First-principles data

Calculations on Pb2(CO3)Cl2 (P4/mbm) with r2SCAN yield an average phonon frequency of the Pb atoms of 64 cm⁻¹, an average phonon frequency of the C atoms of 984 cm⁻¹, an average phonon frequency of the O atoms of 484 cm⁻¹ and an average phonon frequency of the Cl atoms of 118 cm⁻¹.
Calculations on TbB$_{3}$O$_{6}$ (terbium metaborate) (Pbcn) with r2SCAN yield an average phonon frequency of the Tb atoms of 132 cm⁻¹, an average phonon frequency of the B atoms of 888 cm⁻¹ and an average phonon frequency of the O atoms of 550 cm⁻¹.
Calculations on BaAgBiS3 (barium silver bismuth sulfide) (P21/m) with r²SCAN+rVV10 yield an average phonon frequency of the Ag atoms of 80 cm⁻¹, an average phonon frequency of the Ba atoms of 84 cm⁻¹, an average phonon frequency of the Bi atoms of 74 cm⁻¹ and an average phonon frequency of the S atoms of 195 cm⁻¹.
Calculations on AlPdCsF$_{6}$ (Pnma) with r2SCAN yield an average phonon frequency of the Cs atoms of 52 cm⁻¹, an average phonon frequency of the Pd atoms of 163 cm⁻¹, an average phonon frequency of the Al atoms of 462 cm⁻¹ and an average phonon frequency of the F atoms of 304 cm⁻¹.